First-principles data

We ran LAK on orthorhombic Al₄PAs₃ (space group Pmm2) and found that its cell volume V (8 atoms) is 182.4 Å³.
When SrAu (space group R-3m) is calculated with HSE06, the cell volume V (hexagonal axes) is 439.0 Å³ and the number of atoms in the cell is 12.
When hexagonal bismuth indium gallium oxide Bi₂InGaO₆ (space group P6̄m2) is calculated with MACE-MPA-0 (machine-learned potential), the cell volume V is 147.3 Å³ and the number of formula units Z is 1.
When chalcopyrite MgSiAs₂ is calculated with PBEsol, the cell volume V is 374.1 Å³ and the number of atoms in the cell is 16.
When cubic neodymium barium nitride Nd₃BaN (space group Pm3̄m) is calculated with PBEsol, the cell volume V is 127.6 Å³ and the number of formula units Z is 1.
When trigonal MgRbAsBr₆ (space group P312) is calculated with LDA, the cell volume V (Z = 1) is 297.4 Å³ and the volume per atom is 33.05 Å³.
We ran PET-OMat-S (machine-learned potential) on cubic PdPt₃ intermetallic (space group Fm3̄m) and found that its cell volume V (16 atoms) is 250.3 Å³.
We ran PBE+U on orthorhombic barium titanium chromium oxide BaTi₂Cr₂O₉ (space group Pmmn) and found that its cell volume V (Z = 2) is 346.4 Å³.
We ran PET-OMat-S (machine-learned potential) on cubic GeSi₂N₄ (space group Fd3̄m) and found that its cell volume V is 502.8 Å³ and its number of atoms in the cell is 56.
When monoclinic lutetium niobium oxide LuNbO₄ (space group P2/c) is calculated with r2SCAN, the cell volume V is 141.4 Å³ and the number of atoms in the cell is 12.
When orthorhombic potassium uranium niobium oxide KUNbO₆ (space group Pbcm) is calculated with r2SCAN, the cell volume V is 750.6 Å³ and the number of formula units Z is 4.
When rhombohedral TaW₄ intermetallic (space group R3̄m) is calculated with HISS, the cell volume V (hexagonal axes, 15 atoms) is 241.2 Å³.
We ran r²SCAN+rVV10 on rhombohedral CdPb₃Se₂Te₂ (space group R3̄m) and found that its cell volume V (hexagonal axes) is 712.0 Å³, its number of atoms in the cell is 24 and its volume per atom is 29.67 Å³.
We ran PET-MAD-S 1.6 (machine-learned potential) on trigonal indium aluminum arsenide In₅AlAs₆ (space group P3m1) and found that its cell volume V (Z = 1) is 329.5 Å³ and its volume per atom is 27.46 Å³.
When SnGeN2 (space group Ima2) is calculated with PET-OMat-S (machine-learned potential), the cell volume V is 229.9 Å³, the number of atoms in the cell is 16 and the volume per atom is 14.37 Å³.
When orthorhombic indium titanium oxide In₂TiO₃ (space group Pnma) is calculated with r2SCAN, the cell volume V (Z = 4) is 427.6 Å³.
We ran r2SCAN on orthorhombic BaCaAl₂ intermetallic (space group Cmcm) and found that its cell volume V is 599.0 Å³, its number of formula units Z is 4 and its volume per atom is 37.44 Å³.
When orthorhombic SrPtSn₃ intermetallic (space group Fmm2) is calculated with HISS, the cell volume V is 516.4 Å³ and the number of formula units Z is 4.
We ran PET-OMAD-S (machine-learned potential) on hexagonal yttrium antimonide Y₅Sb₃ (space group P6₃/mcm) and found that its cell volume V (Z = 2) is 424.7 Å³ and its volume per atom is 26.54 Å³.
When Zr3Mn3AlAs2 (space group P-62m) is calculated with r2SCAN, the cell volume V is 152.9 Å³ and the number of formula units Z is 1.
When monoclinic indium rhodium vanadium oxide InRhVO₆ (space group Pm) is calculated with r2SCAN, the cell volume V is 870.5 Å³, the number of formula units Z is 8 and the volume per atom is 12.09 Å³.
When tetragonal barium strontium hafnium oxide BaSrHf₂O₆ (space group P4/mmm) is calculated with CHGNet 0.3.0 (machine-learned potential), the cell volume V (10 atoms) is 145.5 Å³.
When monoclinic scandium bismuth sulfide ScBi₃S₆ (space group P2₁/m) is calculated with PBEsol, the cell volume V is 471.8 Å³, the number of formula units Z is 2 and the volume per atom is 23.59 Å³.
We ran r2SCAN on monoclinic lutetium zirconium oxide Lu₂ZrO₅ (space group C2/c) and found that its cell volume V (Z = 4) is 441.3 Å³.